Simulation summary

Task: estimate the PBEsol+DMFT result for Mn2B (space group I4/mcm).
Answer: electronic specific heat coefficient 7.071 mJ/(mol K²)
Measurements on Mn2B (phase not stated) find a Sommerfeld coefficient of 13.761 mJ/(mol K²).